DFT results

We ran PBEsol on the scandium titanium nitride ScTiN<sub>2</sub> [I4<sub>1</sub>/amd] and found that its formation enthalpy is -1.99 eV/atom.
We ran r2SCAN on Hf<sub>2</sub>N<sub>2</sub>Te [P6<sub>3</sub>/mmc] and found that its calculated density is 10.43 g/cm3, its energy above the lowest-energy combination of other phases is -24 meV/atom, its cohesive energy (E<sub>coh</sub>) is 6.55 eV/atom and its D(E<sub>F</sub>) is 0.07 per eV per atom.